* MnCo2Ga4 (P4/mmm): r2SCAN fractional change in magnetic moment per fractional change in volume 2.25, bulk modulus −V(∂P/∂V) 108 GPa
* CeZn3 (Pnma, No. 62): r2SCAN fractional change in magnetic moment per fractional change in volume 0.83, bulk modulus −V(∂P/∂V) 62.2 GPa
* Ti3MoMn2 (P4/mmm, No. 123): r2SCAN fractional change in magnetic moment per fractional change in volume 1.37, bulk modulus −V(∂P/∂V) 102 GPa
* TiCuGa (P63/mmc): r2SCAN fractional change in magnetic moment per fractional change in volume 2.13, bulk modulus −V(∂P/∂V) 133 GPa
* G-phase Ti6Co16Si7: r2SCAN fractional change in magnetic moment per fractional change in volume 3.00, bulk modulus −V(∂P/∂V) 196 GPa
* MnPd9Sb2 (P4/mmm): r2SCAN fractional change in magnetic moment per fractional change in volume 0.13, bulk modulus −V(∂P/∂V) 162 GPa
* V2CuSn (P4/mmm): r2SCAN fractional change in magnetic moment per fractional change in volume 1.78, bulk modulus −V(∂P/∂V) 119 GPa
* Sr8In2P (C2/m, No. 12): r2SCAN fractional change in magnetic moment per fractional change in volume -0.34, bulk modulus −V(∂P/∂V) 16.4 GPa
* TlCrTe2 (P-3m1): r2SCAN+rVV10 fractional change in magnetic moment per fractional change in volume 0.47, bulk modulus −V(∂P/∂V) 43.6 GPa
* Co5Ni (P-62m, No. 189): r2SCAN fractional change in magnetic moment per fractional change in volume 0.55, bulk modulus −V(∂P/∂V) 227 GPa
* Mg4Co (Ibam): r2SCAN fractional change in magnetic moment per fractional change in volume 0.49, bulk modulus −V(∂P/∂V) 45.6 GPa
* Ti6MnFe (I4/mmm, No. 139): r2SCAN fractional change in magnetic moment per fractional change in volume 4.37, bulk modulus −V(∂P/∂V) 130 GPa
* Y5CoBi2 (Pnma, No. 62): r2SCAN+rVV10 fractional change in magnetic moment per fractional change in volume 0.80
* EuPdIn2 (Cmcm, No. 63): r2SCAN fractional change in magnetic moment per fractional change in volume 0.00, bulk modulus −V(∂P/∂V) 61.8 GPa
* Cr2RuN (R3m): r2SCAN fractional change in magnetic moment per fractional change in volume 2.14, bulk modulus −V(∂P/∂V) 213 GPa
* Ba3MgMo2O9 (C2): r2SCAN+U fractional change in magnetic moment per fractional change in volume 0.54, bulk modulus −V(∂P/∂V) 133 GPa
* Gd3Co4Sn13 (Pm-3n): r2SCAN fractional change in magnetic moment per fractional change in volume 0.07, bulk modulus −V(∂P/∂V) 88.8 GPa
* NdCo2As2 (I4/mmm): r2SCAN (remark: 4f moments left out) fractional change in magnetic moment per fractional change in volume 0.94, bulk modulus −V(∂P/∂V) 112 GPa
* monoclinic bismuth iron molybdate: r2SCAN+U fractional change in magnetic moment per fractional change in volume 0.02, bulk modulus −V(∂P/∂V) 80.0 GPa
* Sc3As (Cmcm, No. 63): r2SCAN fractional change in magnetic moment per fractional change in volume 1.22, bulk modulus −V(∂P/∂V) 75.7 GPa
* MnPtAsO6 (C2/c, No. 15): r2SCAN+U fractional change in magnetic moment per fractional change in volume 1.02, bulk modulus −V(∂P/∂V) 139 GPa
* Sr3La (P6_3/mmc, No. 194): r2SCAN fractional change in magnetic moment per fractional change in volume 0.10, bulk modulus −V(∂P/∂V) 14.7 GPa
* BaLaZn2 (P4/mmm): r2SCAN fractional change in magnetic moment per fractional change in volume 0.62, bulk modulus −V(∂P/∂V) 34.1 GPa
* NiRuTeO6 (P-31c, No. 163): r2SCAN+U fractional change in magnetic moment per fractional change in volume 0.28, bulk modulus −V(∂P/∂V) 142 GPa
* La3PtO7 (Cmcm, No. 63): r2SCAN fractional change in magnetic moment per fractional change in volume -0.05, bulk modulus −V(∂P/∂V) 114 GPa
* Fe13Co3 (P4/mmm, No. 123): r2SCAN fractional change in magnetic moment per fractional change in volume 0.47, bulk modulus −V(∂P/∂V) 192 GPa
* NiPt6Cu (P4/mmm, No. 123): r2SCAN fractional change in magnetic moment per fractional change in volume 1.01, bulk modulus −V(∂P/∂V) 247 GPa
* Zr6Fe16Si7 (I4/mmm): r2SCAN fractional change in magnetic moment per fractional change in volume 1.41, bulk modulus −V(∂P/∂V) 138 GPa
* FeCuZn6 (P4/mmm, No. 123): r2SCAN fractional change in magnetic moment per fractional change in volume 0.88, bulk modulus −V(∂P/∂V) 116 GPa
* TiMnAl (Amm2, No. 38): r2SCAN fractional change in magnetic moment per fractional change in volume 1.86, bulk modulus −V(∂P/∂V) 96.7 GPa
* Ba2Mn2P2N (C2/m, No. 12): r2SCAN fractional change in magnetic moment per fractional change in volume 0.62, bulk modulus −V(∂P/∂V) 55.0 GPa
* Zr4FeAl (P4/mcc, No. 124): r2SCAN fractional change in magnetic moment per fractional change in volume 1.63, bulk modulus −V(∂P/∂V) 105 GPa